DFT results

Q: What does HSE06 give for Cu3Fe4CmO12 in Im-3, #204?
A: The computed bandgap is 2.08 eV.

Task: estimate the r2SCAN result for Zn3Al2Se6 in R3 (at 600 K).
Answer: 50% quantile of the κ_L-weighted phonon frequency distribution 35 cm^-1 and 90% quantile of the κ_L-weighted phonon frequency distribution 64 cm^-1

Task: estimate the HSE06 result for the (100) surface of calcium tantalum oxynitride (CaTaO2N) in Pmc2_1, #26 (terminated by O over Ta, from the bulk band edges).
Answer: valence band maximum below the vacuum level 6.00 eV

Q: What does r2SCAN+D3(BJ) give for In2Ga2S3Se in R3m, #160 (+2% biaxial strain in the (0001) plane, other dimensions held)?
A: The lowest optical-branch frequency at the BZ center (negative for an imaginary mode) is 19.18 cm^-1.

Task: estimate the r2SCAN result for BaSrPd2As2 in P-3m1.
Answer: basal-plane resistivity due to electron-phonon scattering at 300 K 24.00 micro-ohm cm and electron-phonon coupling strength λ 0.602

Task: estimate the r2SCAN+U result for Mg4MnO5 (magnesium manganese oxide) in C2/m, #12 (at 300 K).
Answer: upper cut-off frequency enclosing 50% of the integrated spectral thermal conductivity κ(ω) for 100 nm grains 174 cm^-1 and upper cut-off frequency enclosing 90% of the integrated spectral thermal conductivity κ(ω) for 100 nm grains 401 cm^-1

Q: What does r2SCAN give for Y4ZnSi3 (yttrium zinc silicide) in Pmm2, #25?
A: The elastic shear modulus is 60.1 GPa, the Young's modulus E is 146 GPa, the Poisson ratio (ν) is 0.21, the ρ is 4.70 g/cm³, the bulk modulus (K) is 84.2 GPa and the A^U is 0.30.

Task: estimate the r2SCAN result for Bi2Cu5B4O14 in P-1, #2 (remark: without LO-TO splitting).
Answer: ω_max(Γ) 1400 cm^-1

Q: What does r2SCAN+U shifted to the HSE06 gap give for CoFePaO6 (cobalt iron protactinium oxide) in P4_2nm, #102?
A: The static refractive index n(0) is 2.76, the ε_∞ is 7.62, the optical constant n at 589 nm is 3.16, the long-wavelength refractive-index anisotropy is 0.020, the optical anisotropy Δn (589 nm) is 0.411 and the direct absorption edge (α = 1 μm⁻¹) is 1.79 eV.

Q: What does r2SCAN+SOC give for Ti2ZrC3 in Immm (on the lattice of Ti2VC3)?
A: The computed bandgap is 0.00 eV.

Q: What does r2SCAN+rVV10 give for vacancy-ordered double perovskite Cs2SnBr6 in Fm-3m?
A: The ⟨q_Bader⟩(Cs) is 0.86 e, the ⟨q_Bader⟩(Sn) is 1.79 e and the ⟨q_Bader⟩(Br) is -0.58 e.

Task: estimate the HSE06 result for TlAuBr6 (thallium gold bromide) in P-1, #2.
Answer: computed minimum direct band gap 2.09 eV, bandgap calculated with spin–orbit coupling (SOC) 1.96 eV and computed lowest direct bandgap including spin-orbit interaction 2.00 eV